Simulation summary

1. Ca<sub>2</sub>O<sub>6</sub>SnZr [R3], at 300 K: r2SCAN meta-GGA phononic part of the thermal conductivity for heat flow along the crystallographic a axis 7.9 W m-1 K-1, phonon thermal conductivity along b 7.9 W m-1 K-1, lattice thermal conductivity along [001] 7.2 W m-1 K-1
2. In3SnO6 [R-3], at 300 K: r2SCAN meta-GGA frequency below which phonons contribute 50% of κ<sub>L</sub> in 100 nm grains 59 cm-1, frequency below which phonons contribute 90% of κ<sub>L</sub> in 100 nm grains 154 cm-1